Calculated properties

We ran DFT-r2SCAN on Ni2RuS4 (Imma) and found that its cell volume is 433.2 Å³ and its number of atoms in the cell is 28.

We ran DFT-r2SCAN on TiPdSi2 (Pmc21) and found that its unit cell volume is 118.0 Å³ and its number of atoms in the cell is 8.